Simulation summary

We ran r²SCAN on Sr2GaNbO6 (space group Fm-3m) and found that its formation energy is -2.97 eV per atom.
We ran r²SCAN on tetragonal BaSnCl4 (space group P4/mmm) and found that its formation energy is -1.98 eV per atom.
We ran r2SCAN+U on monoclinic ZnMn15O4F24 (space group Cm) and found that its formation energy is -2.75 eV per atom.
When tetragonal Cu2PdO4 (space group I4_1/a) is calculated with r2SCAN+U, the formation energy is -0.55 eV per atom.
When hexagonal YPdHg (space group P-62m) is calculated with TM (remark: doubtful: it includes the strain energy of another functional's geometry), the formation energy is -0.71 eV per atom.
We ran r²SCAN on SrZnSn (space group P63/mmc) and found that its formation energy is -0.60 eV per atom.
When tetragonal Ba2Pt4In3Sn (space group P-4m2) is calculated with r²SCAN, the formation energy is -0.81 eV per atom.
When MgCdCu2O4 (space group Cmmm) is calculated with vdW-DF-cx (remark: doubtful: it includes the strain energy of another functional's geometry), the formation energy is -1.28 eV per atom.